ordered Cd₀.₅Zn₀.₅Te [#8] was studied in HSE06+SOC, where its undoped Seebeck coefficient (best conducting, 900 K) equals -522 μV/K, its undoped Seebeck coefficient (second, 900 K) equals -568 μV/K and its undoped Seebeck coefficient (third, 900 K) equals -574 μV/K.